First-principles data

With DFT-HSE06, we obtain for a Ge-for-Y substitution in cubic yttrium oxide (Ia-3) (remark: some electrons of Ge_Y(-2) may be the host's own; some electrons of Ge_Y(-3) may be the host's own) a transition level above valence band (-2/-3) of 5.28 eV and a transition level below conduction band (-2/-3) of 0.38 eV.
With r2SCAN with HSE06 band edges, we obtain for Zn vacancy in MgZn3O4 (Pmn21) (site 2a at 0 0.83 0.5) a unpaired electrons (charge -1) of 1 and a unpaired electrons (charge -2) of 0.00.
Calculations on ReTl2Cl6 (Fm-3m) with r2SCAN+rVV10 yield a bulk over shear modulus of 2.12, a longitudinal sound speed of 2.62 km/s, a transverse sound speed of 1.41 km/s, a mean sound speed of 1.57 km/s, a Debye temperature of 159 K and a minimum lattice thermal conductivity of 0.35 W/(m K).
Calculations on CuPt3Ba2Si4 (P-4m2) with DFT-r2SCAN yield an interband ε2 (0.5 eV) of 60, an interband ε2 (0.75 eV) of 48, an interband ε2 (1 eV) of 30, an interband ε2 (1.25 eV) of 19, an interband ε2 (1.5 eV) of 19 and an interband ε2 (2 eV) of 12.
Calculations on amorphous Ge17Si14Se57Te12 with r2SCAN+rVV10 (remark: a learned potential made the glass; its conductivities tend to be high) yield a Cahill-Pohl minimum thermal conductivity at 300 K of 0.25 W/(m K), a Cahill-Pohl minimum thermal conductivity at high temperature of 0.25 W/(m K), a longitudinal speed of sound of 2.19 km/s and a transverse speed of sound of 1.21 km/s.
Calculations on an Al-on-P antisite defect in AlK3P2 (P-1) (Wyckoff position 2i (0.5, 0.83, 0.32)) with r2SCAN+rVV10 with HSE06 band edges yield a transition level above valence band (+1/0) of 0.09 eV, a transition level below conduction band (+1/0) of 1.32 eV, a transition level above valence band (0/-1) of 0.81 eV and a transition level below conduction band (0/-1) of 0.60 eV.
With DFT-r2SCAN, we obtain for InPt6La2B (R-3m) a nearest neighbours (Pt–B) of 2.11 Å, a nearest neighbours (Pt–In) of 2.69 Å and a nearest neighbours (La–Pt) of 3.04 Å.
With DFT-PBEsol, we obtain for SrBaAsSbO6 (Cm) a formation energy of -2.04 eV/atom.
Calculations on the magnesium aluminate (110)/AlGaAs2(100) [zincblende (110)] heterojunction, lattice match 2 with r2SCAN+rVV10 with HSE06 band edges yield a valence offset (film less substrate) of -4.12 eV and a conduction offset (film less substrate) of 1.40 eV.
With DFT-r2SCAN, we obtain for WSr2O5 (C2/c) a nearest neighbours (W–O) of 1.89 Å and a nearest neighbours (Sr–O) of 2.44 Å.
Calculations on OsCs2O2F4 (C2/m) (ε_[001] = +1.2%, uniaxial) with DFT-PBEsol (remark: without LO-TO splitting) yield a highest zone-center phonon of 927 cm-1.
With DFT-r2SCAN, we obtain for AuNi5Se8 (F-43m) a theoretical band gap of 0.00 eV.
Calculations on NbTa4Ti (P-3m1) with DFT-r2SCAN yield an elastic constant (C11) of 248 GPa, an elastic constant (C12) of 155 GPa, an elastic constant (C13) of 135 GPa, an elastic constant (C33) of 234 GPa, an elastic constant (C44) of 47.9 GPa and an elastic constant (C14) of -2.2 GPa.
Calculations on the (110) surface of CeNbO4 (C2/c) (ending in CeO over O) with r2SCAN+U yield a surface energy of 1.05 J/m2.
With HSE06 + spin-orbit coupling, we obtain for hole carriers in Mg3Sr2H10 (C2/m) a highest power factor over relaxation time (300 K) of 10 ×10¹⁰ W/(m K² s), a highest power factor over relaxation time (600 K) of 23 ×10¹⁰ W/(m K² s) and a highest power factor over relaxation time (900 K) of 33 ×10¹⁰ W/(m K² s).
With r2SCAN + spin-orbit coupling, we obtain for AlB2-type TiB2 (P6/mmm) (remark: The undoped crystal's own electrons and holes change the coefficient by 10 μV/K or more up to 10²¹ per cm³ at 300 K, up to 10²¹ at 600 K and up to 10²¹ at 900 K, and the second set's often at heavier doping and lower temperature too. Those values, of which some even have their sign reversed, hang on the overlap, and on giving electrons and holes the same relaxation time. r2SCAN can close a real gap) a undoped conductivity over relaxation time (a, 300 K) of 300 ×10¹⁸ per Ω m s, a undoped conductivity over relaxation time (a, 600 K) of 290 ×10¹⁸ per Ω m s, a undoped conductivity over relaxation time (a, 900 K) of 290 ×10¹⁸ per Ω m s, a undoped conductivity over relaxation time (c, 300 K) of 260 ×10¹⁸ per Ω m s, a undoped conductivity over relaxation time (c, 600 K) of 260 ×10¹⁸ per Ω m s and a undoped conductivity over relaxation time (c, 900 K) of 260 ×10¹⁸ per Ω m s.
Calculations on Al5Ga (11-20) (P-6m2) (t_film = 5.7 Å) with DFT-HSE06 (remark: doubtful: it includes the strain energy of another functional's geometry) yield a surface energy of 0.84 J/m2.
With HSE06 + spin-orbit coupling, we obtain for hole carriers in BiAgSCl2 (Cmcm) a highest power factor over relaxation time (300 K) of 14 ×10¹⁰ W/(m K² s), a highest power factor over relaxation time (600 K) of 31 ×10¹⁰ W/(m K² s) and a highest power factor over relaxation time (900 K) of 44 ×10¹⁰ W/(m K² s).
Calculations on CuHPO4 (R-3) with r2SCAN and HSE06 yield a strongest infrared line of 3324 cm-1, a strongest infrared line's intensity of 2217 km/mol, a total infrared intensity of 6045 km/mol and a highest polar longitudinal frequency of 3365 cm-1.
With HSE06 + spin-orbit coupling, we obtain for hole carriers in In3GeO6 (Cmc2_1) a Seebeck coefficient at 600 K (doping 1e+18 per cm³) of -2 μV/K, a Seebeck coefficient at 600 K (doping 1e+19 per cm³) of -2 μV/K, a Seebeck coefficient at 600 K (doping 1e+20 per cm³) of -3 μV/K and a Seebeck coefficient at 600 K (doping 1e+21 per cm³) of -6 μV/K.
Calculations on Sc6P2Se3S (C2/m) with DFT-r2SCAN (remark: metallic, and in good metals electrons carry most of the heat) yield a bulk over shear modulus of 1.50, a longitudinal sound speed of 6.43 km/s, a transverse sound speed of 3.82 km/s, a mean sound speed of 4.23 km/s, a Debye temperature of 469 K and a minimum lattice thermal conductivity of 1.1 W/(m K).
Calculations on CePb2TlBr8 (P2/m) with r2SCAN+U yield a theoretical least direct gap of 2.09 eV and a theoretical band gap with spin-orbit coupling of 1.99 eV.
With DFT-r2SCAN, we obtain for Sn3InMg (Ama2) a bulk modulus of 39 GPa.
Calculations on C16H11Cl4CsO6 (P-1) with r2SCAN+rVV10 yield a field gradient Vzz (Cs) of 9.64 ×10²¹ V/m², a field gradient's asymmetry (Cs) of 0.29, a quadrupole coupling size (Cs) of 0.800 MHz and a highest NQR line (Cs) of 0.170 MHz.
With SCAN+rVV10, we obtain for Ca2SrSSe2 (Immm) a volume of 26.4 Å³/atom.
Calculations on Ti2ZrBa3O9 (Amm2) with GW (G0W0@r2SCAN) yield a theoretical smallest direct gap of 3.656 eV.
With r2SCAN+rVV10, we obtain for ordered Hg0.25Cd0.75Te (100) (P-4m2) (HgCdTe2 termination above Cd2Te2 and, on the other side, Cd2Te2 termination above HgCdTe2) a mean surface energy of 0.34 J/m² and a mean tensile surface stress averaged over directions of 0.3 N/m.
With r2SCAN+rVV10, we obtain for YPaSe4 (C2/m) a rms displacement along one axis at 298 K (Y) of 0.117 Å, a rms displacement along one axis at 298 K (Pa) of 0.100 Å and a rms displacement along one axis at 298 K (Se) of 0.112 Å.
Calculations on interstitial Se in Sr4Se3S (R-3m) with DFT-HSE06 yield a transition level above valence band (+2/0) of 0.25 eV and a transition level below conduction band (+2/0) of 2.84 eV.
Calculations on Zn2Sr (Imma) with DFT-r2SCAN yield a shear modulus of 16 GPa and a Young's modulus of 42 GPa.
Calculations on GaNiFe (P3m1) with DFT-r2SCAN yield a magnetisation of 0.97 T and a spin polarisation at Fermi level of -31 %.
Calculations on Y2BiO2(101) on an yttrium hexaboride (110) substrate with r2SCAN+rVV10 yield a work of separation of 1.59 J/m², a shortest distance across of 1.42 Å and a contact potential of -3.08 eV.